rVV10 gives HfMoTe4 (Pm) a conventional cell volume of 349.4 Å³, a number of atoms in the cell of 12 and a volume per atom of 29.12 Å³.
r²SCAN predicts that CaSnRuO6 (P-31c) has a volume of the unit cell (Z = 2) of 236.0 Å³.
r²SCAN gives Ti4W2C3S3 (C2/c) a conventional cell volume of 605.8 Å³, a number of atoms in the cell of 48 and a volume per atom of 12.62 Å³.
r2SCAN+D4 predicts that monoclinic BiInO3 (Cm) has a cell volume (10 atoms) of 159.3 Å³.
PBEsol gives tetragonal Ta4Mo3 (I4mm) a unit cell volume of 231.6 Å³ and a number of atoms in the cell of 14.
PET-OMAD-S (machine-learned potential) predicts that SnSi7 (P-43m) has a unit cell volume (8 atoms) of 172.5 Å³.
r²SCAN gives zinc-blende MgS a unit cell volume (Z = 4) of 182.1 Å³.
PET-OMAD-S (machine-learned potential) predicts that rhombohedral AgRhSe2 (R3m) has a unit-cell volume (hexagonal axes) of 226.3 Å³ and a number of formula units Z of 3.
SevenNet-l3i5+D3(BJ) (machine-learned potential) predicts that stannite Cu2CdSnS4 (I-42m) has a conventional cell volume of 334.1 Å³ and a number of atoms in the cell of 16.
LDA gives monoclinic CsCuSe (P21/m) a conventional cell volume of 201.6 Å³ and a number of atoms in the cell of 6.
r²SCAN gives monoclinic Cu10Zn (C2/m) a unit cell volume of 255.4 Å³ and a number of atoms in the cell of 22.
r2SCAN+SOC predicts that cubic Cu2Sn3Pb (Pn-3m) has a volume of the conventional unit cell (12 atoms) of 274.0 Å³ and a volume per atom of 22.83 Å³.
PBEsol predicts that monoclinic Pb2HgTe2Cl2 (C2/m) has a unit cell volume (14 atoms) of 425.4 Å³.
r²SCAN predicts that orthorhombic GaRuNbO6 (Pnc2) has a conventional cell volume of 383.4 Å³, a number of atoms in the cell of 36 and a volume per atom of 10.65 Å³.
r²SCAN gives hexagonal WV4C5 (P-6m2) a cell volume (10 atoms) of 94.80 Å³.
r²SCAN gives orthorhombic KC2N3 (Amm2) a cell volume V (12 atoms) of 259.4 Å³.